r2SCAN+rVV10 shifted to the HSE06 gap predicts that Mg3HgCl8 [R-3m] has a lowest photon energy with direct absorption coefficient α_dir ≥ 1 μm⁻¹ of 4.45 eV, a calculated blueshift of the absorption onset from the bandgap of 0.67 eV, a lowest photon energy with direct absorption coefficient α_dir ≥ 10 μm⁻¹ of 5.30 eV, an absorption coefficient at 589 nm from direct transitions of 0.00 per μm and a maximum theoretical PV efficiency for a 0.5-micrometer-thick absorber (direct absorption only) of 0.0 %.

DFT (PBEsol) predicts that Sc6FeAs2(10-10) [P-62m, #189] (non-spin-polarized) has an electron work function of 3.1 eV.

r2SCAN+U+rVV10 predicts that Rb3NaMn2Br8 [P-3m1, #164] has a Rb 4p PDOS per atom integrated over occupied states of 6.0, a barycentre of the filled part of the Rb 4p band referenced to the valence band edge E_v of -9.70 eV, a Mn 3d PDOS per atom integrated over occupied states of 5.2, a barycentre of the filled part of the Mn 3d band referenced to the valence band edge E_v of -2.79 eV, a Br 4p PDOS per atom integrated over occupied states of 5.7 and a barycentre of the filled part of the Br 4p band referenced to the valence band edge E_v of -1.48 eV.

r2SCAN meta-GGA predicts that Sc8C3O [R-3m] has a number of interstitial electrons per formula unit of 2.46.

r2SCAN+U gives LaCuNb2O7Cl [P4/mmm, #123] a main component V_zz of the EFG tensor at Cl of -13.1 ×10²¹ V/m², a quadrupole asymmetry parameter for chlorine of 0.02, an absolute value of eQV_zz/h at the chlorine nucleus of 25.9 MHz and a highest Cl NQR frequency of 13.0 MHz.

r2SCAN with spin–orbit coupling predicts that conduction electrons in terbium arsenide (TbAs) [Fm-3m, #225] (remark: The undoped crystal's own electrons and holes change the coefficient by 10 μV/K or more up to 10²⁰ per cm³ at 300 K, up to 10²¹ at 600 K and up to 10²¹ at 900 K, and the second set's often at heavier doping and lower temperature too. Those values hang on the overlap, and on giving electrons and holes the same relaxation time. r2SCAN can close a real gap. In the DFT code and without spin-orbit coupling, HSE06 gives these bands no gap) has an absolute Seebeck coefficient S(T = 900 K) at doping level N = 1e+18 cm⁻³ of -18 μV K⁻¹, an absolute Seebeck coefficient S(T = 900 K) at doping level N = 1e+19 cm⁻³ of -19 μV K⁻¹, an absolute Seebeck coefficient S(T = 900 K) at doping level N = 1e+20 cm⁻³ of -22 μV K⁻¹ and an absolute Seebeck coefficient S(T = 900 K) at doping level N = 1e+21 cm⁻³ of -36 μV K⁻¹.

r2SCAN meta-GGA predicts that Ba2Mg2Zn15 [R-3m, #166] has a bulk resistivity times mean free path along the axis where the product is largest of 20.4 ×10⁻¹⁶ Ω m².

r2SCAN meta-GGA predicts that lanthanum ditelluride (LaTe2) [C2/m, #12] (uniaxial strain ∥ [100]: +1.5%, transverse dimensions constant) (remark: without LO-TO splitting) has a highest phonon wavenumber at q = 0 (without LO–TO splitting) of 151 1/cm.

r2SCAN+rVV10 predicts that Nb3ReSe8 [Cm, #8] has a closest Re–Se contact distance of 2.51 Å and a closest Nb–Se contact distance of 2.55 Å.

r2SCAN meta-GGA gives ZnWN2 [P6_3/mmc, #194] a unit cell dimension a of 2.910 Å, a unit-cell parameter c of 10.79 Å, a density ρ of 11.63 g/cm³, a ⟨d_NN⟩ of 2.140 Å and an average bond length from Zn to its 6 closest atoms of 2.184 Å.

r2SCAN+rVV10 gives C15H14CuIN6O2 [P-1, #2] an effective mass of electrons of 9.60 m0.

r2SCAN meta-GGA gives CaLa2MgRu [P4/mmm, #123] a CIELAB lightness of 78, a color coordinate a* of 4, a CIELAB b* of 8 and a chroma C* of 9.

r2SCAN meta-GGA predicts that Sr3Pd2Sn7 [Cmmm, #65] has an optical dielectric constant (real part, 633 nm) of -5.3 and an imaginary part of the dielectric constant at a wavelength of 633 nm of 15.

r2SCAN meta-GGA gives TiFe3Rh4 [P4/mmm] a density ρ of 9.52 g/cm³.

r2SCAN+rVV10 with HSE06 band edges gives P63/mmc Cr2AlC(0001) on P3121 GeO2(10-11) (remark: this method failed a lab check: a barrier's change between two metals on one substrate) a Schottky barrier Φ_n of 0.30 eV and a Schottky barrier Φ_p of 5.13 eV.

r2SCAN meta-GGA predicts that ZnTiSb2O6 [P1, #1] has an elastic stiffness C11 of 135 GPa, an elastic stiffness C12 of 19.4 GPa, an elastic stiffness C13 of 51.0 GPa, an elastic stiffness C22 of 155 GPa, an elastic stiffness C23 of 53.5 GPa and an elastic stiffness C33 of 85.6 GPa.

LAK predicts that Sc3HfGa2C2 [P3m1, #156] has an average DOS within approximately ±0.2 eV of the Fermi level of 0.379 states/eV per atom.

Experiment gives YF3 (Pnma) a formation enthalpy of -4.4525 eV/atom (298 K). r2SCAN meta-GGA predicts that yttrium fluoride (YF3) [Cmcm, #63] has a formation energy per atom of -4.5 eV/atom.

r2SCAN with HSE06 band edges predicts that an O_i center in V2Te2O9 [P2_1/c, #14] (in the growth regime where the defect forms most readily) (remark: further charges may be stable) has a defect formation energy of the +4 charge state for E_F at the valence band edge of -1.28 eV, a defect formation energy of the +1 charge state for E_F at the valence band edge of 1.59 eV and a defect formation energy of the 0 charge state for E_F at the valence band edge of 2.27 eV.

r2SCAN with spin–orbit coupling predicts that conduction electrons in KAuSe [Cmcm, #63] has a maximum power factor divided by relaxation time at 300 K with a Seebeck coefficient magnitude of at least 100 μV/K of 5.6 ×10¹⁰ W/(m K² s) and a maximum power factor divided by relaxation time at 600 K with a Seebeck coefficient magnitude of at least 100 μV/K of 19 ×10¹⁰ W/(m K² s).

r2SCAN meta-GGA predicts that Mg2Ni3Ge [R-3m] has a volume-normalised absorption cross-section of a small spherical particle in water over 400–700 nm of 20 μm²/μm³ and a volume-normalised absorption cross-section of a small spherical particle in water over 700–1350 nm of 4.2 μm²/μm³.

r2SCAN with spin–orbit coupling gives p-type carriers in Cs3CdBr5 [I4/mcm, #140] (remark: The holes are so heavy that they may hop rather than move in bands, which the calculation assumes) an absolute Seebeck coefficient S(T = 600 K) at doping level N = 1e+18 cm⁻³ of 765 μV K⁻¹, an absolute Seebeck coefficient S(T = 600 K) at doping level N = 1e+19 cm⁻³ of 567 μV K⁻¹, an absolute Seebeck coefficient S(T = 600 K) at doping level N = 1e+20 cm⁻³ of 368 μV K⁻¹ and an absolute Seebeck coefficient S(T = 600 K) at doping level N = 1e+21 cm⁻³ of 163 μV K⁻¹.

HSE06 hybrid DFT predicts that K6PaO6 [R-3, #148] has a calculated E_g of 0.8 eV.

r2SCAN+rVV10 with HSE06 band edges predicts that the 2D heterostructure CdI2/In2Se3-oct (remark: this method failed a lab check: barrier for holes) has a ΔE_v (bottom layer relative to the top layer) of -0.204 eV.